{"formula": "RbNa2AsS4", "sg": "I-42m", "xc": "r2SCAN+rVV10", "calculated Eg^dir [eV]": 2.36}
{"formula": "RbBiF4", "sg": "Pmmn", "xc": "HSE06", "calculated Eg^dir [eV]": 6.63, "calculated band-gap energy (incl. SOC) [eV]": 5.74, "calculated smallest direct gap including spin–orbit coupling (SOC) [eV]": 5.86}
{"formula": "monoclinic Br6 Cl2 Mn1 Pb3", "sg": "C2/m", "xc": "HSE06", "calculated Eg^dir [eV]": 3.81, "calculated band-gap energy (incl. SOC) [eV]": 3.00}
{"formula": "Hg3OCl2", "sg": "P-1", "xc": "HSE06", "calculated Eg^dir [eV]": 3.07, "calculated band-gap energy (incl. SOC) [eV]": 3.00, "calculated smallest direct gap including spin–orbit coupling (SOC) [eV]": 3.10}